tetragonal Cs2PbCl4Br2 (I4/mmm) by r2SCAN+D3(BJ) -> calculated bandgap 1.47 eV
orthorhombic Hf2Mn (Cmcm) by r²SCAN -> average net Bader charge per Hf atom 0.34 e, average net Bader charge per Mn atom -0.69 e
monoclinic Sr3Ti5O12 (C2/c) by r2SCAN+U -> ⟨V_Bader⟩(Sr) 16.0 Å^3, ⟨V_Bader⟩(Ti) 8.3 Å^3, ⟨V_Bader⟩(O) 14.9 Å^3
Mo0.75W0.25Se2/Sb2Te2Se heterobilayer by r2SCAN+rVV10 -> binding energy Eb 16.0 meV Å⁻², interfacial distance 3.64 Å, interface dipole energy -0.00569 eV
γ-GaSe (R3m), T/K = 300 by r2SCAN+rVV10 -> median free path ℓ of the phonons that carry heat 120 nm, v_median of heat-carrying phonons 2.2 km s⁻¹, median relaxation time of heat-carrying phonons 45 ps
Fddd Sc2Se3(001) on Fm-3m CaF2(110) by r2SCAN+rVV10 -> work of interfacial separation 0.796 J/m2, closest atomic contact across the interface 1.97 Å, interface dipole potential 1.87 eV
orthorhombic MnCoNi4 (Pmm2), P = 5 GPa by PET-OMat-S (machine-learned potential) -> lowest zone-centre optic mode frequency (negative when imaginary) 112.9 cm⁻¹
monoclinic Mg8PdGa2 (C2/m) by r²SCAN -> optical dielectric constant (real part, 633 nm) -20, imaginary dielectric function ε2(633 nm) 32
orthorhombic Mg3Sn5 (Pmmm) by r²SCAN -> volume per atom 24.4 Å³ per atom
Ca2NiRh3Ga4 (P-4m2) by r²SCAN -> PDOS(EF) of calcium 3d orbitals per eV per atom of Ca 0.23, PDOS(EF) of nickel 3d orbitals per eV per atom of Ni 0.26, PDOS(EF) of rhodium 4d orbitals per eV per atom of Rh 0.36, PDOS(EF) of gallium 4s orbitals per eV per atom of Ga 0.055, PDOS(EF) of gallium 4p orbitals per eV per atom of Ga 0.34
trigonal Cs3RbRu2O8 (P-3m1) by r²SCAN -> Weiss constant θ -15 K
tetragonal SrNi2Sb2 (P4/nmm), neutral vacant Sr site, 30-atom simulation cell, with respect to the elemental phases by HSE (remark: doubtful: it includes the strain energy of another functional's geometry) -> energy of formation 3.57 eV
orthorhombic BaPtAl4 (Pmma) by r²SCAN -> D(EF) 0.22 per eV per atom
trigonal CdSnSeO6 (P312) by r²SCAN (remark: without LO-TO splitting) -> highest-frequency Γ mode without LO–TO splitting 676 cm⁻¹
Rb5AuO2Se (P4/mmm) by MACE-MPA-0 (machine-learned potential) -> B0 22 GPa
monoclinic Ge2ZrF8 (C2/m) by r2SCAN+rVV10 -> a-axis lattice constant 9.227 Å, cell length b 7.262 Å, c-axis length 5.099 Å, D_calc 3.894 g cm⁻³, average nearest-neighbor distance 1.951 Å, ∠(a, c) of the conventional cell 104.2 deg